DFT results

[r2SCAN+rVV10] Y4PtTeSe2 [P2/m, no. 10]: mean Bader charge on yttrium atoms = 1.75 e, mean Bader charge on platinum atoms = -2.41 e, mean Bader charge on tellurium atoms = -1.48 e, mean Bader charge on selenium atoms = -1.54 e
[r2SCAN meta-GGA] AgZn14Ga [Amm2, no. 38]: mean Bader charge on silver atoms = -0.34 e, mean Bader charge on zinc atoms = 0.02 e, mean Bader charge on gallium atoms = 0.04 e
[r2SCAN meta-GGA] MgIrIn [P42/mmc, no. 131]: mean Bader charge on magnesium atoms = 1.57 e, mean Bader charge on iridium atoms = -1.87 e, mean Bader charge on indium atoms = 0.30 e
[r2SCAN meta-GGA] BaLaMg17 [R3m, no. 160]: mean Bader charge on barium atoms = 1.03 e, mean Bader charge on lanthanum atoms = 1.15 e
[r2SCAN+rVV10] C14H8N6O4Pb [P21212, no. 18]: mean Bader charge on lead atoms = 1.46 e, mean Bader charge on carbon atoms = 0.56 e, mean Bader charge on oxygen atoms = -1.26 e, mean Bader charge on nitrogen atoms = -1.01 e, mean Bader charge on hydrogen atoms = 0.22 e
[r2SCAN meta-GGA] LaRh2Sb2 [P4/nmm, no. 129]: mean Bader charge on lanthanum atoms = 1.59 e, mean Bader charge on rhodium atoms = -0.82 e, mean Bader charge on antimony atoms = 0.02 e
[r2SCAN meta-GGA] Rh14IrPt [Amm2, no. 38]: mean Bader charge on rhodium atoms = 0.03 e, mean Bader charge on iridium atoms = -0.12 e, mean Bader charge on platinum atoms = -0.29 e
[r2SCAN meta-GGA] Ca3Zn2Sn7 [P2/m]: mean Bader charge on calcium atoms = 1.39 e, mean Bader charge on zinc atoms = -0.16 e, mean Bader charge on tin atoms = -0.55 e
[r2SCAN meta-GGA] Ba2CaPtO6 [Fm-3m]: mean Bader charge on barium atoms = 1.60 e, mean Bader charge on calcium atoms = 1.56 e, mean Bader charge on platinum atoms = 1.99 e, mean Bader charge on oxygen atoms = -1.13 e
[r2SCAN meta-GGA] Y3Cu2Zn4 [C2/m]: mean Bader charge on yttrium atoms = 1.66 e, mean Bader charge on copper atoms = -0.95 e, mean Bader charge on zinc atoms = -0.77 e
[r2SCAN+U] Cs4Cu3F10 [C2/m, no. 12]: mean Bader charge on cesium atoms = 0.92 e, mean Bader charge on copper atoms = 1.40 e, mean Bader charge on fluorine atoms = -0.79 e
[r2SCAN+rVV10] Rb8Au3Br4Cl [R-3m, no. 166]: mean Bader charge on rubidium atoms = 0.82 e, mean Bader charge on gold atoms = -0.79 e, mean Bader charge on bromine atoms = -0.83 e, mean Bader charge on chlorine atoms = -0.86 e